Simulation summary

When Mg3Ta2Al18 (space group Fd-3m) is calculated with DFT (r2SCAN), the αV/3 at 300 K is 13.3 ×10⁻⁶ K⁻¹, the average linear thermal expansion coefficient between 300 and 1000 K is 14.3 ×10⁻⁶ K⁻¹, the fully quasi-harmonic thermal expansion coefficient at 300 K is 14.2 ×10⁻⁶ K⁻¹, the mode-averaged Grüneisen parameter ⟨γ⟩ at T = 300 K is 1.68, the thermal pressure slope αV·KT at 300 K is 3.6 MPa/K and the ΔVZP/V_static is 0.69 % of volume.
We ran DFT (r2SCAN) on Li4Ta3NbO12 (space group R3) and found that its αV/3 at 300 K is 11.6 ×10⁻⁶ K⁻¹, its average linear thermal expansion coefficient between 300 and 1000 K is 13.6 ×10⁻⁶ K⁻¹, its fully quasi-harmonic thermal expansion coefficient at 300 K is 12.3 ×10⁻⁶ K⁻¹, its mode-averaged Grüneisen parameter ⟨γ⟩ at T = 300 K is 1.43, its thermal pressure slope αV·KT at 300 K is 4.2 MPa/K and its ΔVZP/V_static is 1.06 % of volume.
When NASICON-type silver titanium phosphate is calculated with DFT (r2SCAN), the αV/3 at 300 K is 0.2 ×10⁻⁶ K⁻¹, the average linear thermal expansion coefficient between 300 and 1000 K is 1.4 ×10⁻⁶ K⁻¹, the fully quasi-harmonic thermal expansion coefficient at 300 K is 0.0 ×10⁻⁶ K⁻¹, the mode-averaged Grüneisen parameter ⟨γ⟩ at T = 300 K is 0.03, the thermal pressure slope αV·KT at 300 K is 0.07 MPa/K and the ΔVZP/V_static is 0.57 % of volume.
We ran DFT (r2SCAN) on Fe5B3 (space group I4/mcm) and found that its αV/3 at 300 K is 7.6 ×10⁻⁶ K⁻¹, its average linear thermal expansion coefficient between 300 and 1000 K is 8.8 ×10⁻⁶ K⁻¹, its fully quasi-harmonic thermal expansion coefficient at 300 K is 7.8 ×10⁻⁶ K⁻¹, its thermal expansivity due to electrons is -0.1 ×10⁻⁶ K⁻¹, its mode-averaged Grüneisen parameter ⟨γ⟩ at T = 300 K is 1.35 and its thermal pressure slope αV·KT at 300 K is 4.9 MPa/K.
We ran DFT (r2SCAN) on β-aluminium titanate and found that its αV/3 at 300 K is 6.9 ×10⁻⁶ K⁻¹, its fully quasi-harmonic thermal expansion coefficient at 300 K is 7.5 ×10⁻⁶ K⁻¹, its mode-averaged Grüneisen parameter ⟨γ⟩ at T = 300 K is 1.46, its thermal pressure slope αV·KT at 300 K is 4.0 MPa/K, its ΔVZP/V_static is 0.88 % of volume and its volume V at T = 300 K is 10.27 Å³ per atom. Measurements on it find a linear thermal expansion coefficient of 9.7 10⁻⁶/K (average value, mean over a temperature range).
We ran DFT (r2SCAN) on AlB2-type NbB2 (space group P6/mmm) and found that its αV/3 at 300 K is 6.4 ×10⁻⁶ K⁻¹, its average linear thermal expansion coefficient between 300 and 1000 K is 8.1 ×10⁻⁶ K⁻¹, its fully quasi-harmonic thermal expansion coefficient at 300 K is 6.6 ×10⁻⁶ K⁻¹, its thermal expansivity due to electrons is 0.1 ×10⁻⁶ K⁻¹, its mode-averaged Grüneisen parameter ⟨γ⟩ at T = 300 K is 1.84 and its thermal pressure slope αV·KT at 300 K is 5.5 MPa/K. Experimentally, it has a linear thermal expansion coefficient of 8 10⁻⁶/K (300 to 1300 K).
When Fe3GaGe2 (space group P6/mmm) is calculated with DFT (r2SCAN), the αV/3 at 300 K is 11.3 ×10⁻⁶ K⁻¹, the average linear thermal expansion coefficient between 300 and 1000 K is 12.2 ×10⁻⁶ K⁻¹, the fully quasi-harmonic thermal expansion coefficient at 300 K is 12.0 ×10⁻⁶ K⁻¹, the thermal expansivity due to electrons is 0.1 ×10⁻⁶ K⁻¹, the mode-averaged Grüneisen parameter ⟨γ⟩ at T = 300 K is 1.59 and the thermal pressure slope αV·KT at 300 K is 4.2 MPa/K.
We ran DFT (r2SCAN) on Ta5Ni4P4 (space group I4/m) and found that its αV/3 at 300 K is 7.6 ×10⁻⁶ K⁻¹, its average linear thermal expansion coefficient between 300 and 1000 K is 8.3 ×10⁻⁶ K⁻¹, its fully quasi-harmonic thermal expansion coefficient at 300 K is 8.0 ×10⁻⁶ K⁻¹, its mode-averaged Grüneisen parameter ⟨γ⟩ at T = 300 K is 1.93, its thermal pressure slope αV·KT at 300 K is 5.4 MPa/K and its ΔVZP/V_static is 0.40 % of volume.
We ran DFT (r2SCAN) on Sr2Cu3O5 (space group Cmmm) and found that its αV/3 at 300 K is 11.6 ×10⁻⁶ K⁻¹, its fully quasi-harmonic thermal expansion coefficient at 300 K is 12.2 ×10⁻⁶ K⁻¹, its mode-averaged Grüneisen parameter ⟨γ⟩ at T = 300 K is 1.32, its thermal pressure slope αV·KT at 300 K is 3.5 MPa/K, its ΔVZP/V_static is 0.79 % of volume and its volume V at T = 300 K is 13.34 Å³ per atom.
We ran r2SCAN+rVV10 on ordered MoSe1.5S0.5 (space group P3m1) and found that its αV/3 at 300 K is 7.9 ×10⁻⁶ K⁻¹, its average linear thermal expansion coefficient between 300 and 1000 K is 8.3 ×10⁻⁶ K⁻¹, its fully quasi-harmonic thermal expansion coefficient at 300 K is 8.3 ×10⁻⁶ K⁻¹, its mode-averaged Grüneisen parameter ⟨γ⟩ at T = 300 K is 0.49, its thermal pressure slope αV·KT at 300 K is 0.90 MPa/K and its ΔVZP/V_static is 0.32 % of volume.
We ran DFT (r2SCAN) on yttrium tetraboride (space group P4/mbm) and found that its αV/3 at 300 K is 5.5 ×10⁻⁶ K⁻¹, its average linear thermal expansion coefficient between 300 and 1000 K is 7.6 ×10⁻⁶ K⁻¹, its fully quasi-harmonic thermal expansion coefficient at 300 K is 5.6 ×10⁻⁶ K⁻¹, its mode-averaged Grüneisen parameter ⟨γ⟩ at T = 300 K is 1.25, its thermal pressure slope αV·KT at 300 K is 2.9 MPa/K and its ΔVZP/V_static is 1.01 % of volume. In the lab, YB4 (P4/mbm) shows a linear thermal expansion coefficient of 7.68 10⁻⁶/K (293 to 1273 K).
We ran DFT (r2SCAN) on ordered W0.25Mo0.75 (space group Fm-3m) and found that its αV/3 at 300 K is 4.8 ×10⁻⁶ K⁻¹, its average linear thermal expansion coefficient between 300 and 1000 K is 5.1 ×10⁻⁶ K⁻¹, its fully quasi-harmonic thermal expansion coefficient at 300 K is 5.0 ×10⁻⁶ K⁻¹, its mode-averaged Grüneisen parameter ⟨γ⟩ at T = 300 K is 1.65, its thermal pressure slope αV·KT at 300 K is 4.1 MPa/K and its ΔVZP/V_static is 0.22 % of volume.